Calculated properties

- V3Ru4Cu (#166): r2SCAN V 3d PDOS per atom integrated over occupied states 3.8, DOS-weighted average of E − EF over occupied V 3d states -2.90 eV, Ru 4d PDOS per atom integrated over occupied states 7.3, DOS-weighted average of E − EF over occupied Ru 4d states -3.28 eV, Cu 3d PDOS per atom integrated over occupied states 9.7, DOS-weighted average of E − EF over occupied Cu 3d states -2.93 eV
- melt-quenched amorphous silicon strontium oxide (Si0.76Sr0.24O1.76): r2SCAN+rVV10 (remark: a learned potential made the glass) mean Born effective charge of oxygen -1.69 e, mean Born effective charge of silicon 3.14 e, mean Born effective charge of strontium 2.40 e